InZr₅Sb₃ (P6₃/mcm); r2SCAN; conventional cell volume (18 atoms): 395.3 Å³
Mg₃CdTe₄ (Pm); LDA; conventional cell volume: 265.9 Å³; number of formula units Z: 1
Pt₈Fe₂MnCrMo₄ (P4/mmm); r2SCAN; conventional cell volume: 235.4 Å³; number of formula units Z: 1
SnGeO₄ (Pmn2₁); SevenNet-0+D3(BJ) (machine-learned potential); conventional cell volume: 131.6 Å³; number of formula units Z: 2
Sr2PdAg (P21/m); PBEsol; conventional cell volume: 224.5 Å³; number of formula units Z: 2
ZnMg₂O₃ (C2/m); rigid-ion Morse (force field); conventional cell volume: 224.8 Å³; number of atoms in the cell: 24
Zn₂Hg₃S₅ (Imm2); PBEsol; conventional cell volume: 453.2 Å³; number of formula units Z: 2
BiBa₆B₃S₁₂ (P2₁/c); PBEsol; conventional cell volume: 2163 Å³; number of atoms in the cell: 88